DFT results

crystal	space group	functional	high-to-low edge ratio of the lowest-lying vibrational band gap at the r2SCAN level (1 if no gap opens)	zero-point energy (r2SCAN) [meV/atom]	vibrational contribution to the entropy at 298 K using the r²SCAN functional [J/(mol K)]
tetragonal ZrCuSiAs	P4/nmm	r2SCAN, harmonic	1	36.7	116.4
tetragonal NdCoSi	P4/nmm	r2SCAN+rVV10, harmonic	1.2	42.5	83.1
monoclinic Ni2BeSi	P21	r2SCAN, harmonic	1.03	56.3	80.4
monoclinic GaAsSe	Pm	r2SCAN, harmonic	1.13	29.8	108.0
tetragonal Zr4MoN2	I4/mmm	r2SCAN, harmonic	1.73	46.9	180.6
Ca7Ge2S6	R-3m	r2SCAN+rVV10, harmonic	1	36.6	429
tetragonal Ba5SiI4	I4/m	r2SCAN, harmonic	1.23	15.4	511
tetragonal Cs2SbH	I4mm	r2SCAN+rVV10, harmonic	2.96	43.7	198.8
orthorhombic BaGa2Se4	Cccm	r2SCAN, harmonic	1.11	26.2	275.8
triclinic Nd2Zr3O9	P-1	r2SCAN, harmonic	1	62.2	286
triclinic CsIn2Te4	P-1	r2SCAN+rVV10, harmonic	1.14	16.8	360.5
Sr2GaTaO6	I4/m	r2SCAN, harmonic	1.08	59.5	224
Pd6Ag3Te	P21/m	r2SCAN, harmonic	1	22.7	403
rhombohedral Ti2Pt15Sn3	R-3m	r2SCAN, harmonic	1	22.0	830
hexagonal TiVB4	P6/mmm	r2SCAN, harmonic	1.22	102.0	58.2
BaW4O12	Im-3m	r2SCAN, harmonic	1	69.2	309